Calculated properties

Crystal & Symmetry & System & Method & Remark & Result & experiment \\
\hline
intermetallic FeCo$_{4}$Ni$_{4}$ & I4/mmm, tetragonal & - & r2SCAN & - & modulus of rigidity 83 GPa; modulus of elasticity in tension 221 GPa & - \\
CsMg$_{4}$SbBi$_{2}$ & P4/mmm, tetragonal & - & r2SCAN+D3(BJ)-ATM & - & E$_{f}$ -0.55 eV/atom & - \\
TbHS & P-6m2, hexagonal & - & r2SCAN & - & E$_{f}$ -1.80 eV/atom & - \\
DyRu2SiC & Cmcm & - & r2SCAN & - & absorptive part of the interband relative permittivity at 0.5 eV 64; absorptive part of the interband relative permittivity at 0.75 eV 35; absorptive part of the interband relative permittivity at 1 eV 27; absorptive part of the interband relative permittivity at 1.25 eV 22; absorptive part of the interband relative permittivity at 1.5 eV 18; absorptive part of the interband relative permittivity at 2 eV 18 & - \\
La$_{2}$AlSe$_{5}$ (lanthanum aluminum selenide) & P1, triclinic & - & r2SCAN+rVV10 & - & computed E$_{g}$ (direct) 1.12 eV & - \\
nickel(II) stannate (NiSnO$_{3}$) & R-3, rhombohedral & (0001) slab & r2SCAN+U & - & surface energy per unit area 1.00 J m⁻² & - \\
InGaAs$_{2}$ (indium gallium arsenide) & - & W hopping between interstitial positions, ordered zinc-blende, charge state +2, unpaired electrons: 2 & RPA+ on HSE06's orbitals & The search reached its limit of time before it had tried every likely hop, so a lower path is likelier than usual; If the spin changes on the way, to 4 unpaired electrons, the barrier in HSE06 could be as low as 0.90 eV; The program warned of gap_may_close & E$_{mig}$ (within the (0 0 1) plane) 1.13 eV & - \\
spinel cadmium thioindate & - & - & BEEF-vdW & - & computed E$_{g}$ (direct) 1.15 eV & smallest direct gap = 2.62 eV (300 K, absorption) \\
intermetallic Sr$_{2}$ScPd$_{4}$Sn$_{3}$ & P-4m2, tetragonal & - & r2SCAN & - & stiffness matrix element C$_{11}$ 114 GPa; stiffness matrix element C$_{12}$ 50.1 GPa; stiffness matrix element C$_{13}$ 71.7 GPa; stiffness matrix element C$_{33}$ 115 GPa; stiffness matrix element C$_{44}$ 19.0 GPa; stiffness matrix element C$_{66}$ 25.5 GPa & - \\
YbPtAs (ytterbium platinum arsenide) & P6$_{3}$/mmc, hexagonal & - & r2SCAN & - & minimum Pt–As interatomic distance 2.45 Å; minimum Yb–As interatomic distance 3.12 Å; minimum Yb–Pt interatomic distance 3.12 Å & - \\
C$_{18}$H$_{17}$IO$_{3}$ & P2$_{1}$, monoclinic & - & r2SCAN+rVV10 & - & energy offset between the first and second valence bands 0.54 eV & - \\
SrMgNiF$_{6}$ (strontium magnesium nickel fluoride) & P-31c, trigonal & - & HSE06 & - & computed E$_{g}$ (direct) 6.64 eV & - \\